Simulation summary

| Crystal | Space group | Method | Result |
|---|---|---|---|
| strontium nitride fluoride (Sr$_2$NF) | R-3m | DFT-LDA | cell volume V (hexagonal axes) 211.1 Å³; number of atoms in the cell 12 |
| Au | Fm-3m | EAM (force field) | cell volume V (4 atoms) 67.92 Å³ |
| Hf$_2$CN | P4/mmm | SevenNet-0 (machine-learned potential) | cell volume V (4 atoms) 48.40 Å³ |
| Na$_2$Sr$_4$N | I4$_1$/amd | r²SCAN | cell volume V (Z = 4) 1045 Å³; volume per atom 37.32 Å³ |
| lithium hexafluorogermanate (Li$_2$GeF$_6$) | P4$_2$/mnm | HSE | cell volume V (18 atoms) 186.7 Å³ |
| Cu2MgSiTe4 | I-42m | r2SCAN+rVV10 | cell volume V 438.4 Å³; number of atoms in the cell 16 |
| Al$_2$PNbO$_8$ | Cmmm | SevenNet-l3i5 (machine-learned potential) | cell volume V (24 atoms) 226.2 Å³ |
| ZrSi$_3$C$_4$ | P-4m2 | GFN1-xTB (tight binding) | cell volume V (8 atoms) 100.3 Å³ |